First-principles data

According to r2SCAN meta-GGA, PbLi₂Rb₂O₄ (C2/m, no. 12) has a volume of the conventional unit cell (Z = 2) of 260.8 Å³ and a volume per atom of 14.49 Å³.